{"formula": "In1 Na1 Se2", "sg": "#166", "xc": "PBE", "volume of the conventional unit cell (hexagonal axes) [Å³]": 298.9, "number of formula units Z": 3}
{"formula": "ZrWNb2", "sg": "Fm-3m", "xc": "r2SCAN", "volume of the conventional unit cell [Å³]": 291.4, "number of formula units Z": 4}
{"formula": "Pb2Hg4SSe5", "sg": "P3m1", "xc": "r²SCAN+rVV10", "volume of the conventional unit cell (12 atoms) [Å³]": 375.5}
{"formula": "Ba2Pt3CuSn4", "sg": "P-4m2", "xc": "PET-OMat-S (machine-learned potential)", "volume of the conventional unit cell (Z = 1) [Å³]": 247.5}
{"formula": "γ-Zn3P2O8", "xc": "PET-OMat-S (machine-learned potential)", "volume of the conventional unit cell [Å³]": 335.8, "number of formula units Z": 2}
{"formula": "Al4 Ir1 Pt3", "sg": "#146", "xc": "PBEsol", "volume of the conventional unit cell (hexagonal axes, Z = 3) [Å³]": 343.7}
{"formula": "Nb8 Sn1", "sg": "#139", "xc": "r2SCAN", "volume of the conventional unit cell (18 atoms) [Å³]": 332.3}
{"formula": "O3 Si1 Zn1", "sg": "#38", "xc": "rigid-ion Morse (force field)", "volume of the conventional unit cell [Å³]": 126.6, "number of formula units Z": 2}
{"formula": "Ge2 S1 Se3 Sn2", "sg": "#6", "xc": "rev-vdW-DF2", "volume of the conventional unit cell [Å³]": 199.3, "number of atoms in the cell": 8}
{"formula": "SnGe2Si2", "sg": "Cm", "xc": "PBEsol", "volume of the conventional unit cell [Å³]": 474.7, "number of atoms in the cell": 20, "volume per atom [Å³]": 23.74}
{"formula": "AgAuF5", "sg": "C2", "xc": "r²SCAN+rVV10", "volume of the conventional unit cell (Z = 4) [Å³]": 395.9, "volume per atom [Å³]": 14.14}
{"formula": "In1 N3 Sc2", "sg": "#164", "xc": "LDA", "volume of the conventional unit cell [Å³]": 67.58, "number of atoms in the cell": 6, "volume per atom [Å³]": 11.26}
{"formula": "Ga2 In1", "sg": "#166", "xc": "OFR2", "volume of the conventional unit cell (hexagonal axes, 9 atoms) [Å³]": 200.0}
{"formula": "YIrAl", "sg": "P-62m", "xc": "PET-OMAD-S (machine-learned potential)", "volume of the conventional unit cell (9 atoms) [Å³]": 167.7}
{"formula": "Ca1 P2 Rh2", "sg": "#139", "xc": "PBEsol", "volume of the conventional unit cell (Z = 2) [Å³]": 153.0, "volume per atom [Å³]": 15.30}
{"formula": "ScZr3N4", "sg": "Cmmm", "xc": "HSE06", "volume of the conventional unit cell [Å³]": 187.4, "number of atoms in the cell": 16}
{"formula": "Ag1 Cl1", "sg": "#186", "xc": "WC", "volume of the conventional unit cell (Z = 2) [Å³]": 102.5}
{"formula": "Al1 Se3 Y1", "sg": "#167", "xc": "PBE", "volume of the conventional unit cell (hexagonal axes) [Å³]": 696.9, "number of atoms in the cell": 30}
{"formula": "Hf3 Mo1 N4", "sg": "#65", "xc": "PET-MAD-S 1.6 (machine-learned potential)", "volume of the conventional unit cell [Å³]": 179.7, "number of formula units Z": 2, "volume per atom [Å³]": 11.23}
{"formula": "GeSc2S2Te2", "sg": "I-4m2", "xc": "MACE-MPA-0 (machine-learned potential)", "volume of the conventional unit cell [Å³]": 351.7, "number of atoms in the cell": 14}
{"formula": "Mg1 S2", "sg": "#166", "xc": "r²SCAN+D4", "volume of the conventional unit cell (hexagonal axes, 9 atoms) [Å³]": 182.4}
{"formula": "AgCu2Al4", "sg": "Cmmm", "xc": "PBEsol", "volume of the conventional unit cell (Z = 2) [Å³]": 211.3}
{"formula": "Cs1 F6 Rb1 Zr1", "sg": "#164", "xc": "vdW-DF", "volume of the conventional unit cell [Å³]": 362.3, "number of formula units Z": 2, "volume per atom [Å³]": 20.13}
{"formula": "Bi1 F6 K1", "sg": "#149", "xc": "HISS", "volume of the conventional unit cell (Z = 1) [Å³]": 166.4}
{"formula": "Ag1 Ca3 O4", "sg": "#221", "xc": "r2SCAN", "volume of the conventional unit cell (Z = 1) [Å³]": 106.7}
{"formula": "Au2 Ca1 Mo4", "sg": "#38", "xc": "r2SCAN", "volume of the conventional unit cell [Å³]": 514.9, "number of atoms in the cell": 28}
{"formula": "FeNi2", "sg": "Cmcm", "xc": "EAM (force field)", "volume of the conventional unit cell (12 atoms) [Å³]": 126.1}
{"formula": "La3 Nb1 O7", "sg": "#63", "xc": "PBE", "volume of the conventional unit cell (Z = 4) [Å³]": 667.8}
{"formula": "MnTa2O6", "sg": "R3", "xc": "PBE", "volume of the conventional unit cell (hexagonal axes, Z = 3) [Å³]": 344.2, "volume per atom [Å³]": 12.75}
{"formula": "Al3 Fe2 Mn1", "sg": "#123", "xc": "HSE06", "volume of the conventional unit cell [Å³]": 76.78, "number of formula units Z": 1}
{"formula": "BaGaN", "sg": "C2/m", "xc": "r2SCAN", "volume of the conventional unit cell [Å³]": 282.6, "number of atoms in the cell": 12}
{"formula": "C3 Ge5 Si2", "sg": "#160", "xc": "PBE", "volume of the conventional unit cell (hexagonal axes) [Å³]": 465.5, "number of formula units Z": 3}